DFT results

MACE-MPA-0 (machine-learned potential) run on TiPdSi (space group Pnma) finished: unit cell volume = 178.6 Å³, number of formula units Z = 4
r²SCAN+rVV10 run on monoclinic Cu9Mg4Cd2Sb3O18 (space group C2/m) finished: volume of the conventional unit cell (Z = 2) = 896.4 Å³, volume per atom = 12.45 Å³
DFT-PBEsol run on monoclinic GaIn4As2Sb3 (space group Cm) finished: unit-cell volume (20 atoms) = 617.6 Å³
DFT-PBE run on Ge3SiO8 (space group C2) finished: volume of the unit cell = 373.5 Å³, number of formula units Z = 2